Formula	Symmetry	Method	Result
ZrIrSn	P-62m	r²SCAN	volume of the unit cell 173.5 Å³; number of atoms in the cell 9
orthorhombic Ni<sub>2</sub>CuIn	Pmmn	mBEEF	volume of the unit cell 102.9 Å³; number of atoms in the cell 8
Na2CaPbF8	Pmmm	r²SCAN	unit-cell volume 157.0 Å³; number of formula units Z 1; volume per atom 13.08 Å³
cubic Ba<sub>3</sub>BiO	Pm-3m	vdW-DF3-opt1	unit cell volume (Z = 1) 156.9 Å³
ErCo4B4	P42/nmc	PBE	volume of the unit cell 173.2 Å³; number of atoms in the cell 18
rhombohedral NaNbO<sub>2</sub>	R-3m	PBE	conventional cell volume (hexagonal axes) 134.0 Å³; number of atoms in the cell 12; volume per atom 11.17 Å³
trigonal BeZn<sub>2</sub>S<sub>2</sub>Se	P3m1	PET-OMat-S+D3(BJ) (machine-learned potential)	unit cell volume 111.7 Å³; number of atoms in the cell 6
monoclinic AlGaS<sub>2</sub>Se	Cm	r²SCAN	conventional cell volume (Z = 2) 229.3 Å³; volume per atom 22.93 Å³
orthorhombic TiO<sub>2</sub>	Pnma	PBEsol	unit cell volume 198.1 Å³; number of atoms in the cell 12
trigonal Ni<sub>4</sub>Bi<sub>3</sub>PTe<sub>4</sub>	P3m1	r2SCAN+rVV10	cell volume V 273.2 Å³; number of formula units Z 1
monoclinic NaLiGe<sub>2</sub>	C2	PET-OMAD-S (machine-learned potential)	volume of the conventional unit cell 483.5 Å³; number of formula units Z 6
orthorhombic RbScHf<sub>2</sub>O<sub>6</sub>	Amm2	PET-OMat-S (machine-learned potential)	unit cell volume (Z = 2) 283.4 Å³
hexagonal ordered Na<sub>0.5</sub>Li<sub>0.5</sub>O	P6<sub>3</sub>/mmc	r²SCAN	cell volume V 80.32 Å³; number of atoms in the cell 8
tetragonal GaZr<sub>4</sub>Sn<sub>3</sub>Te<sub>2</sub>S<sub>2</sub>	P-42m	r²SCAN	cell volume V (24 atoms) 526.3 Å³
cubic KBaHgBi	F-43m	TPSS	unit cell volume 597.9 Å³; number of atoms in the cell 16; volume per atom 37.37 Å³
trigonal Mg<sub>2</sub>Y<sub>3</sub>In	P-3m1	r²SCAN	unit-cell volume (Z = 1) 162.3 Å³
MnP-type PdSi	-	TM	cell volume 115.6 Å³; number of atoms in the cell 8
tetragonal TiNbAl<sub>6</sub>	P4/mmm	r²SCAN	volume of the unit cell 125.7 Å³; number of atoms in the cell 8
monoclinic CeAsOSe<sub>2</sub>	P2<sub>1</sub>/m	r²SCAN	unit-cell volume (Z = 2) 222.6 Å³
trigonal ScAlN<sub>2</sub>	P3m1	LDA	volume of the conventional unit cell 47.47 Å³; number of formula units Z 1
rhombohedral Pb<sub>5</sub>P	R32	PBEsol	volume of the conventional unit cell (hexagonal axes) 490.4 Å³; number of atoms in the cell 18
cubic La<sub>6</sub>In<sub>2</sub>ON	Fm-3m	r²SCAN	unit-cell volume 1068 Å³; number of atoms in the cell 40
tetragonal Hf<sub>4</sub>MoWPb<sub>2</sub>	P4/mmm	PBEsol	unit-cell volume 159.5 Å³; number of atoms in the cell 8
orthorhombic Cs<sub>2</sub>Hg<sub>3</sub>S<sub>4</sub>	Ibam	RPBE	unit cell volume 1262 Å³; number of atoms in the cell 36; volume per atom 35.06 Å³